At the LAK level, Cd3STe2 in Imm2 shows a conventional cell volume (Z = 2) of 402.6 Å³.
According to SCAN, WNbRuNi in Pmmm, No. 47 has a conventional cell volume of 56.71 Å³ and a number of formula units Z of 1.
At the DFT-PBEsol level, ordered BaAl₁.₅Ga₀.₅O₄ in P3, No. 143 shows a conventional cell volume of 209.9 Å³ and a number of atoms in the cell of 14.
According to DFT-PBE, β-NiAl has a conventional cell volume of 24.20 Å³ and a number of formula units Z of 1.
At the r2SCAN+rVV10 level, EuCdBi2 in I4/mmm shows a conventional cell volume (Z = 4) of 466.6 Å³ and a volume per atom of 29.16 Å³.
According to HSE06+D3, C₂H₇N₃Se₂ in P-1, No. 2 has a conventional cell volume of 297.0 Å³, a number of atoms in the cell of 28 and a volume per atom of 10.61 Å³.
At the MACE-MPA-0 (machine-learned potential) level, Ta2Ti2Ir3Rh in Fmmm shows a conventional cell volume of 496.8 Å³ and a number of atoms in the cell of 32.
At the DFT-r2SCAN level, AlCu in C2/m, No. 12 shows a conventional cell volume (16 atoms) of 211.1 Å³ and a volume per atom of 13.19 Å³.